Q: What does DFT (r2SCAN) give for tetragonal SrIrGeSi₂ (I4mm)?
A: The energy width ΔE of the hyperbolic window is 0.00 eV and the absorptive part ε2 of the interband dielectric function averaged from 800 to 2500 nm is 43.

Q: What does DFT (r2SCAN) give for triclinic Cu₂Ti₅S₁₀ (P1̄) (remark: metallic, and in good metals electrons carry most of the heat)?
A: The K/μ is 1.94, the longitudinal sound velocity is 5.66 km/s, the shear-wave speed cs is 3.13 km/s, the average sound speed v_avg is 3.49 km/s, the Debye temp. is 401 K and the κ_min is 0.99 W/m-K.

Task: estimate the DFT (r2SCAN) result for delafossite LaCuO₂(011̄2) surface.
Answer: specific surface energy 0.60 J m⁻²

Q: What does DFT-PBEsol give for monoclinic BaBeGeO₄ (Cm)?
A: The harmonic mean of the directional hole effective masses is 2.154 m₀.

Q: What does r²SCAN+rVV10 give for monoclinic YHBr₃ (P2/c)?
A: The average Y Bader charge is 2.09 e, the average H Bader charge is -0.01 e and the average Br Bader charge is -0.69 e.

Task: estimate the DFT (r2SCAN) result for CsNi2B2 (P21/c).
Answer: ρ 4.90 g cm⁻³, energy relative to competing phases 0 meV per atom, crystal binding energy relative to isolated atoms 4.67 eV atom⁻¹ and Fermi-level density of states 0.19 per eV per atom

Q: What does r²SCAN+rVV10 give for monoclinic MgSiSe₃ (P2₁/c)?
A: The electron effective mass mn* (density of states) is 1.7 m₀, the electron effective density of states (Nc) at 300 K is 5.4e+19 per cm³, the energy of the next conduction band above the lowest one is 0.32 eV, the hole effective mass mh* is 1.6 m₀, the DOS effective mass m*_DOS (holes) is 1.9 m₀ and the valence-band effective DOS at 300 K is 6.3e+19 per cm³.

Q: What does DFT (r2SCAN) give for rhombohedral V₂Co₃Ga₂ (R3̄m)?
A: The ħω_p is 3.07 eV, the rms band velocity at the Fermi level is 3.51 ×10⁵ m/s, the electrical resistivity times electron MFP is 20.2 ×10⁻¹⁶ Ω m², the minimum plasma energy ħω_p is 2.83 eV, the plasma frequency along the direction where it is highest is 3.50 eV and the ρλ product along the best axis is 16.7 ×10⁻¹⁶ Ω m².

Q: What does r²SCANh give for tetragonal Mg₇Cd₈SnSi₁₆P₃₂ (P4̄)?
A: The calculated fundamental gap including spin–orbit effects is 0.41 eV, the ρ is 3.23 g cm⁻³ and the energy relative to competing phases is 25 meV per atom.

Task: estimate the r²SCAN+U result for orthorhombic Cu₂Mn₂O₇ (Fdd2).
Answer: magnitude of e²qQ/h at the Mn site 19.6 MHz and highest Mn NQR frequency 5.74 MHz

Task: estimate the PET-MAD-S 1.6 (machine-learned potential) result for monoclinic HfNb₂MoC₄ (C2/m) (under uniaxial strain of +1.5% in the [001] direction, other dimensions fixed).
Answer: E_strain 3.461 meV per atom and uniaxial normal stress (compression negative) 6.438 GPa

Q: What does r²SCAN+rVV10 give for Rb2LiBS3 (C2)?
A: The E_f is -1.24 eV atom⁻¹.

Task: estimate the DFT (r2SCAN) result for monoclinic RaCaGdBiO₆ (C2/c).
Answer: number of electrons in occupied 5d states per Gd atom 1.3, Gd 5d-band center vs. VBM (occupied states) -2.16 eV, number of electrons in occupied 4f states per Gd atom 7.1, Gd 4f-band center vs. VBM (occupied states) -1.93 eV, number of electrons in occupied 6s states per Bi atom 1.0 and Bi 6s-band center vs. VBM (occupied states) -8.22 eV

Task: estimate the HISS result for orthorhombic cesium tetrabromothallate(III) (P2₁2₁2₁).
Answer: calculated gap between the highest occupied and lowest unoccupied levels 3.524 eV

Task: estimate the DFT (r2SCAN) result for rhombohedral Ni₂CuAl₄(112̄0) surface (R3m) (t_film = 5.5 Å).
Answer: specific surface energy 1.49 J m⁻²

Task: estimate the DFT-PBEsol result for 3R-AgScO₂.
Answer: harmonic mean of the directional hole effective masses 0.627 m₀, G_VRH 39.49 GPa, Young's modulus E in the Hill approximation 108.1 GPa, second-order elastic constant C11 210.1 GPa and second-order elastic constant C12 69.35 GPa